Simulation summary

Within r2SCAN+rVV10, the YTaO4(010)–Ir(001) interface (remark: this method failed a lab check: a work of adhesion's change between two substrates) is found to have a work of separation of 1.16 J/m2, a work of adhesion (capped at twice the metal surface energy) of 1.16 J/m2 and a wetting angle θ of 132 deg.